Calculated properties

crystal; space group; theory; unit cell volume [Å³]; number of formula units Z
TmPtIn; P-62m; DFT-PBE; 193.0; 3